compound; space group; method; result
lanthanum oxynitrate; Pmmn; r2SCAN; "N–O nearest-neighbor distance 1.22 Å; La–O nearest-neighbor distance 2.38 Å"
KScPuBr6; P-31c; r²SCAN+rVV10; "Sc–Br nearest-neighbor distance 2.68 Å; Pu–Br nearest-neighbor distance 2.96 Å; K–Br nearest-neighbor distance 3.21 Å"
Pd5Se2; C2/c; r2SCAN; Pd–Se nearest-neighbor distance 2.46 Å
Ni2PtSe4; Fd-3m; r2SCAN; "Ni–Se nearest-neighbor distance 2.41 Å; Pt–Se nearest-neighbor distance 2.43 Å"
PaRuZn2; P21/m; r2SCAN; "Pa–Ru nearest-neighbor distance 2.36 Å; dNN(Zn–Zn) 2.58 Å"
KNa(O2)2; P2/c; r2SCAN; "dNN(O–O) 1.33 Å; Na–O nearest-neighbor distance 2.44 Å; K–O nearest-neighbor distance 2.69 Å"
HfTiZn2In; Amm2; r2SCAN; "dNN(Zn–Zn) 2.46 Å; Zn–In nearest-neighbor distance 2.64 Å; Ti–Zn nearest-neighbor distance 2.78 Å; Hf–Zn nearest-neighbor distance 2.85 Å"
BiSb3Te6; Cm; r²SCAN+rVV10; "Sb–Te nearest-neighbor distance 2.95 Å; Bi–Te nearest-neighbor distance 3.07 Å"
Sc4NiIr3; I4/mmm; r2SCAN; "Sc–Ir nearest-neighbor distance 2.76 Å; Sc–Ni nearest-neighbor distance 2.76 Å"
Fe2CoPtN; P4/mmm; r2SCAN; "Co–N nearest-neighbor distance 1.88 Å; Fe–N nearest-neighbor distance 1.94 Å; Fe–Pt nearest-neighbor distance 2.70 Å"
Pt13In9; C2/m; r2SCAN; Pt–In nearest-neighbor distance 2.68 Å
NiRhAl2; Pmma; r2SCAN; "Ni–Al nearest-neighbor distance 2.49 Å; Rh–Al nearest-neighbor distance 2.54 Å"